GGA-PBEsol gives InPN₂ (P3m1) a cell volume of 57.27 Å³, a number of formula units Z of 1 and a volume per atom of 14.32 Å³.

GGA-PBEsol predicts that AlCu (P4/mmm) has a cell volume of 25.95 Å³, a number of atoms in the cell of 2 and a volume per atom of 12.97 Å³.

r²SCAN predicts that Zn₆SSe₅ (P3m1) has a cell volume of 266.6 Å³ and a number of formula units Z of 1.

r²SCAN gives Ag₂ScBO₄ (I4̄) a cell volume of 193.6 Å³, a number of formula units Z of 2 and a volume per atom of 12.10 Å³.

r2SCAN-L gives W₂Cu intermetallic (Fmmm) a cell volume of 178.0 Å³ and a number of atoms in the cell of 12.

r²SCAN gives Au2SnSb (P63/mmc) a cell volume (Z = 2) of 185.8 Å³ and a volume per atom of 23.22 Å³.

r²SCAN gives SrCuAsF₇ (P1̄) a cell volume (20 atoms) of 278.8 Å³.

r²SCAN predicts that BaLaAlTiO₆ (F4̄3m) has a cell volume (Z = 4) of 472.0 Å³.